Crystal; System; Method; Metastable (2+/1+) level's depth below the conduction band minimum [eV]; Metastable (1+/0) level's depth below the conduction band minimum [eV]
2H-MoS2; nearest-neighbor Re_Mo–H_i pair; hybrid DFT (HSE06); 1.08; 1.12